First-principles data

crystal  space group  method  result
VPd6Au5  Cmmm  r2SCAN meta-GGA  nearest neighbours (Pd–Au) 2.72 Å; nearest neighbours (V–Pd) 2.74 Å
LiCuMnCl6  P42nm  r²SCAN+U  nearest neighbours (Cu–Cl) 2.27 Å; nearest neighbours (Mn–Cl) 2.27 Å; nearest neighbours (Li–Cl) 2.40 Å
PbBi2Nb2O9  Cmc21  r2SCAN meta-GGA  nearest neighbours (Nb–O) 1.87 Å; nearest neighbours (Bi–O) 2.16 Å; nearest neighbours (Pb–O) 2.44 Å
CaNi2P2  P4/nmm  r2SCAN meta-GGA  nearest neighbours (Ni–P) 2.25 Å; nearest neighbours (Ca–P) 3.00 Å
C10H6N2O4  C2/c  r²SCAN+rVV10  nearest neighbours (C–H) 1.08 Å; nearest neighbours (C–O) 1.21 Å; nearest neighbours (O–N) 1.23 Å; nearest neighbours (C–C) 1.33 Å; nearest neighbours (C–N) 1.40 Å
CuScSnS3  Cmcm  r2SCAN meta-GGA  nearest neighbours (Cu–S) 2.28 Å; nearest neighbours (Sc–S) 2.61 Å; nearest neighbours (Sn–S) 2.91 Å
KAgTcBr6  P-31c  r²SCAN+rVV10  nearest neighbours (Tc–Br) 2.52 Å; nearest neighbours (Ag–Br) 2.85 Å; nearest neighbours (K–Br) 3.20 Å
Zr2CuAl  P4/mmm  r2SCAN meta-GGA  nearest neighbours (Zr–Cu) 2.83 Å; nearest neighbours (Zr–Al) 2.97 Å